Calculated properties

## monoclinic HfO2, complex of N in an interstitial position and N in an interstitial position
DFT-r2SCAN results
remark: N_i can rearrange into a lower defect
pairing energy for (N_{i}-N_{i})•••• formed from N_{i}•• + N_{i}•• (energy released on pairing): -0.17 eV
pairing energy for (N_{i}-N_{i})•• formed from N_{i}• + N_{i}• (energy released on pairing): 1.87 eV
pairing energy for (N_{i}-N_{i})× formed from N_{i}× + N_{i}× (energy released on pairing): 3.21 eV
pairing energy for (N_{i}-N_{i})′ formed from N_{i}′ + N_{i}× (energy released on pairing): 2.47 eV
pairing energy for (N_{i}-N_{i})′′ formed from N_{i}′ + N_{i}′ (energy released on pairing): 1.67 eV

## wurtzite GaN (P63mc), Mg on Ga's site next to Mn on Ga's site
DFT-HSE06 results
pairing energy for (Mg_{Ga}-Mn_{Ga})• formed from Mg_{Ga}′ + Mn_{Ga}•• (energy released on pairing): 1.05 eV
pairing energy for (Mg_{Ga}-Mn_{Ga})× formed from Mg_{Ga}′ + Mn_{Ga}• (energy released on pairing): 0.64 eV
pairing energy for (Mg_{Ga}-Mn_{Ga})′ formed from Mg_{Ga}′ + Mn_{Ga}× (energy released on pairing): 0.18 eV
pairing energy for (Mg_{Ga}-Mn_{Ga})′′ formed from Mg_{Ga}′ + Mn_{Ga}′ (energy released on pairing): -0.49 eV

## diamond cubic Si (Fd-3m), complex of a substitutional Se impurity and a substitutional Zn impurity
DFT-HSE06 results
pairing energy for (Se_{Si}-Zn_{Si})• formed from Se_{Si}•• + Zn_{Si}′ (energy released on pairing): 1.92 eV
pairing energy for (Se_{Si}-Zn_{Si})× formed from Se_{Si}• + Zn_{Si}′ (energy released on pairing): 2.42 eV

## anatase TiO2 (I41/amd), Mg on Ti's site next to interstitial H
DFT-HSE06 results
pairing energy for Fermi level in the middle of the gap (energy released on pairing): 0.41 eV
pairing energy for Fermi level at the conduction band minimum (energy released on pairing): 0.41 eV
pairing energy for neutral defects (energy released on pairing): 2.70 eV

## β-Ga2O3 (C2/m), Ca on Ga's site next to Zr on Ga's site
DFT-HSE06 results
pairing energy for (Ca_{Ga}-Zr_{Ga})• formed from Ca_{Ga}× + Zr_{Ga}• (energy released on pairing): 0.27 eV
pairing energy for (Ca_{Ga}-Zr_{Ga})× formed from Ca_{Ga}′ + Zr_{Ga}• (energy released on pairing): 0.55 eV

## 4H-SiC (P6_3mc), complex of Be replacing Si and P replacing C
DFT-HSE06 results
pairing energy for Fermi level at the valence band maximum (energy released on pairing): 1.17 eV
pairing energy for Fermi level in the middle of the gap (energy released on pairing): 1.83 eV
pairing energy for Fermi level at the conduction band minimum (energy released on pairing): 1.83 eV
pairing energy for neutral defects (energy released on pairing): 4.17 eV